Formula	Symmetry	Case	Functional	Remark	Formation energy from the elements [eV atom⁻¹]	experiment
orthorhombic Ta2AsP	Imm2	(3,3) superlattice	DFT-LDA	doubtful: it includes the strain energy of another functional's geometry	-0.78	-
fluorite-type lead dioxide	-	-	rev-vdW-DF2	-	-0.91	PbO2 (rutile, P42/mnm): formation enthalpy = -277 kJ/mol (298 K)
orthorhombic Rh6Zn3Al2Ga intermetallic	Cmmm	-	HSE	-	-0.96	-
trigonal SrCu2S2 (strontium copper sulfide)	P-3m1	-	HSE	-	-1.10	-
monoclinic Fe3Ni2Ir4 intermetallic	C2/m	-	r²SCAN	-	-0.04	-
monoclinic Sr4Mg4SnPb3 intermetallic	Pm	-	HSE	doubtful: it includes the strain energy of another functional's geometry	-0.58	-
Ba3AuIn3Ge2	P-62m	-	r²SCAN	-	-0.60	-
rock-salt LiBr	Fm-3m	-	r2SCAN+D3	-	-1.76	formation enthalpy = -83.9 kcal/mol, or -1.82 eV/atom (NaCl type, 298 K)
Zr5Ga3	P63/mcm	-	r²SCAN	-	-0.58	-
FrAs2	C2/m	-	r2SCAN+rVV10	-	-0.45	-
ZnGaTe2I	C2221	-	r2SCAN+rVV10	-	-0.51	-
monoclinic Cs2Na2Bi2TeS3	Pc	-	r2SCAN+rVV10	-	-0.92	-
monoclinic TiSnS4 (titanium tin sulfide)	C2/m	-	r2SCAN+rVV10	-	-0.94	-
perovskite praseodymium cobaltite	Pnma	-	r²SCAN	-	-2.49	-
hexagonal SrPt3Zn2 intermetallic	P6/mmm	-	PBEsol+SOC	doubtful: it includes the strain energy of another functional's geometry	-0.68	-
tetragonal Ba4CuAgSc2O8	I4/mmm	-	MACE-MPA-0 (machine-learned potential)	-	-2.01	-
cubic C8H24Cl6N2Re	Fm-3m	-	r2SCAN+rVV10	-	-0.36	-
BaSrIn4	Imm2	-	r²SCAN	-	-0.62	-
monoclinic Rb3PuBr6 (rubidium plutonium bromide)	P21/c	-	r2SCAN+U	-	-2.03	-
trigonal CsSnIO6	P312	-	r²SCAN	-	-1.15	-
triclinic PbCuAgGeS3Se	P1	-	GGA-PBEsol	-	-0.31	-
SrIr2Si2	P4/nmm	-	r²SCAN	-	-0.89	-
Ag4Sn2S2Te3Se	P1	-	vdW-DF2	-	-0.21	-
RbKFe2Se4	C2	-	r2SCAN+rVV10	-	-0.92	-
orthorhombic SnSi3C	Imm2	-	HSE	doubtful: it includes the strain energy of another functional's geometry	0.41	-
hexagonal Sc6MnAs2 (scandium manganese arsenide)	P-62m	-	r²SCAN	-	-0.78	-
orthorhombic HfPtZn intermetallic	Cmcm	-	GGA-PBEsol	-	-0.85	-
trigonal Ni8MnO9 (nickel manganese oxide)	P-31m	-	r2SCAN+U	-	-1.31	-
tetragonal Zr2NiAu intermetallic	P4mm	-	WC	doubtful: it includes the strain energy of another functional's geometry	-0.39	-
tetragonal Ag3BiTe4 (silver bismuth telluride)	I-42m	-	r2SCAN+rVV10	-	0.01	-
monoclinic Rb3Pu(PO4)2	C2/m	-	r²SCAN	-	-2.69	-
monoclinic Ni3Pd4Cu intermetallic	C2/m	-	r²SCAN	-	0.00	-